We ran LDA on S1 Se1 Sr3 Te1 (space group C2/m, No. 12) (remark: doubtful: it includes the strain energy of another functional's geometry) and found that its enthalpy of formation is -2.00 eV atom⁻¹.
We ran r²SCAN+rVV10 on Bi2 Pb2 Se3 Te2 (space group P-3m1, No. 164) and found that its enthalpy of formation is -0.49 eV atom⁻¹.